{"formula": "Ruddlesden-Popper Sr2ZrO4", "sg": "No. 139", "case": "(001)-plane biaxial strain: -1.5%", "xc": "BLYP", "remark": "doubtful", "electron band mass [m₀]": 0.54}
{"formula": "Zn4Si4Sb3As5", "sg": "No. 1", "xc": "r²SCAN", "electron band mass [m₀]": 0.15}
{"formula": "zinc-blende AlP", "sg": "F-43m", "case": "+1% biaxial strain in the (001) plane, other dimensions held", "xc": "GGA-PBE", "remark": "doubtful: the result may have an error that comes from the set-up or the analysis", "electron band mass [m₀]": 0.34}
{"formula": "tetragonal BaO2", "xc": "GGA-PBEsol", "electron band mass [m₀]": 0.56}